- HfNi₉Al₂ in #123: DFT-r2SCAN B0 201 GPa